Calculated properties

antifluorite magnesium germanide / r²SCAN / mean phonon frequency ⟨ω⟩ for Mg atoms 219 1/cm / mean phonon frequency ⟨ω⟩ for Ge atoms 152 1/cm
pyrochlore Tm2Mn2O7 / r2SCAN+U / mean phonon frequency ⟨ω⟩ for Tm atoms 127 1/cm / mean phonon frequency ⟨ω⟩ for Mn atoms 339 1/cm / mean phonon frequency ⟨ω⟩ for O atoms 467 1/cm